DFT results

crystal; space group; case; functional; result
Ba2SnTe2Se2; P21/m; (010) surface, ending in Se over Ba2SnTe2; r2SCAN+rVV10; directionally averaged tensile surface stress 0.0 N/m
NaAu₂Ga₄; Pnma, orthorhombic; -; DFT-r2SCAN; ρ × λ (worst axis) 32.1 ×10⁻¹⁶ Ω m²
La₃Rh₂Zn; P4/mmm, tetragonal; -; DFT-r2SCAN; "CIELAB lightness L* 78; CIELAB a* -5; CIELAB yellow-blue coordinate b* 1; C* (CIELAB color) 5"
ordered Mg₀.₂Cd₀.₈S; R3m, rhombohedral; -2.4% isotropic strain within the (112̄0) plane; DFT-PBEsol; softest optical mode frequency at q = 0 (negative if unstable) 27.81 1/cm